Calculated properties

- orthorhombic Ga3Ni3ZrHf2 [Amm2]: DFT (LDA) density of states within about 0.4 eV of the Fermi level 0.450 states/eV per atom
- TaON [C2/m], F on O's site, site 4i at 0.14 0 0.51: DD-RSH-CAM (remark: further charges may be stable) transition level above valence band (+1/0) 3.85 eV, transition level below conduction band (+1/0) 0.01 eV
- cubic InAgYLa [F-43m]: DFT-r2SCAN absorption of a small sphere in water (400 to 700 nm) 19 μm²/μm³, absorption of a small sphere in water (700 to 1350 nm) 6.1 μm²/μm³
- olivine MnMgSiO4: r2SCAN+U distance to the next valence band of its spin 0.00 eV
- low-temperature CrI3 (0001)/hexagonal BeO (10-10) interface: r2SCAN+rVV10 work of separation 0.283 J/m², shortest distance across 3.25 Å, interface dipole -0.0547 eV
- monoclinic CdBaSb [C2/m]: r2SCAN+rVV10 energy above hull 28 meV/atom, cohesive energy 2.99 eV/atom, density 5.82 g/cm³, formation energy with spin-orbit coupling -0.877 eV/atom
- cubic CdNa6I8 [Fm-3m]: r2SCAN+rVV10 electrons per atom (filled shells, Cd 4d) 10, band centre from the valence band top (filled shells, Cd 4d) -7.38 eV, electrons per atom (filled shells, I 5p) 5.7, band centre from the valence band top (filled shells, I 5p) -1.03 eV
- orthorhombic GaCuIrCa2 [Imm2]: DFT-r2SCAN (remark: metallic, and in good metals electrons carry most of the heat) bulk over shear modulus 2.18, longitudinal sound speed 4.25 km/s, transverse sound speed 2.27 km/s, mean sound speed 2.53 km/s, Debye temperature 276 K, minimum lattice thermal conductivity 0.65 W/(m K)
- tetragonal Pt2Cu2Ti [I4/mmm]: DFT-r2SCAN density of states within about 0.2 eV of the Fermi level 0.592 states/eV per atom
- D022 Pd3Nb [I4/mmm], Pb substitutional on Nb, 1 of 9 replaced: DFT-HSE06 density of states within about 0.4 eV of the Fermi level 0.340 states/eV per atom
- orthorhombic Al5Ga4Zn [Pmmm]: DFT-r2SCAN absorption of a small sphere in water (400 to 700 nm) 2.0 μm²/μm³, absorption of a small sphere in water (700 to 1350 nm) 0.81 μm²/μm³
- body-centered cubic Ag3PO4 (110)/cubic ZnGa2O4 (110) heterojunction: r2SCAN+rVV10 with HSE06 band edges valence offset (film less substrate) 0.776 eV, conduction offset (film less substrate) -1.87 eV
- monoclinic PdFeLi4O6 [C2]: r2SCAN+U shifted to the HSE06 gap refractive index at long wavelengths 2.58, electronic permittivity 6.65, refractive index at 589 nm 2.60, birefringence at long wavelengths 0.215, birefringence at 589 nm 0.729, onset of direct absorption at 1 per μm 1.44 eV
- Ge(TeO3)2 [P21/c], Cl on O's site, site 4e at 0.19 0.09 0.24: DFT-HSE06 transition level above valence band (+1/0) 3.23 eV, transition level below conduction band (+1/0) 2.15 eV, transition level above valence band (0/-1) 4.10 eV, transition level below conduction band (0/-1) 1.28 eV
- rhombohedral TaLi6KO6 [R-3m], T/K = 300: DFT-r2SCAN frequency below which heat is carried in 100 nm grains (50%) 86 cm-1, frequency below which heat is carried in 100 nm grains (90%) 349 cm-1
- trigonal FeGe4As [P3m1]: DFT-r2SCAN bulk modulus 68 GPa